First-principles data

1. Sr4CdF10 [I4/m]: DFT (r2SCAN) hole mass (in the ab plane) 17 m_e, hole mass (along c) 3.9 m_e
2. CuMg14NiO16 [Pmmm]: r2SCAN+U hole mass (along c) 1.5 m_e, hole mass (along a) 3.6 m_e, hole mass (along b) 35 m_e
3. Ag2Rh2TiS6 [C2/m]: DFT (r2SCAN) hole mass (along b) 0.58 m_e, hole mass (along c) 0.89 m_e, hole mass (normal to the bc plane) 3.1 m_e
4. Cu₃SeI [No. 1]: r2SCAN+rVV10 hole mass (along a) 0.18 m_e, hole mass (at 2° from the normal to the ac plane) 0.79 m_e, hole mass (normal to the ab plane) 26 m_e
5. C22H20N2O3 [P1]: r2SCAN+rVV10 hole mass (at 13° from b) 20 m_e
6. HgMnBr₃ [No. 12]: r2SCAN+U+rVV10 hole mass (at 7° from [10−1]) 1.5 m_e, hole mass (at 13° from [101]) 6.8 m_e, hole mass (along b) 12 m_e
7. Li₃EuMnN₃ [No. 148]: DFT (r2SCAN) hole mass (in the ab plane) 9.0 m_e
8. C12H16Cl4N2Pd [C2/m]: r2SCAN+rVV10 hole mass (along c) 13 m_e
9. RbLuP2S6 [P-1]: DFT (r2SCAN) hole mass (at 15° from [10−1]) 1.5 m_e, hole mass (at 23° from the normal to the bc plane) 1.7 m_e, hole mass (at 10° from b) 7.9 m_e
10. Bi₂Te₂O₇ [No. 12]: DFT (r2SCAN) hole mass (normal to the ab plane) 1.1 m_e, hole mass (along a) 1.3 m_e, hole mass (along b) 7.6 m_e
11. HfSn₂F₈ [No. 12]: r2SCAN+rVV10 hole mass (at 7° from a) 1.4 m_e, hole mass (along b) 1.6 m_e, hole mass (at 7° from the normal to the ab plane) 4.3 m_e
12. BiCu₂GaSe₄ [No. 121]: r2SCAN+rVV10 hole mass (in the ab plane) 0.65 m_e, hole mass (along c) 5.2 m_e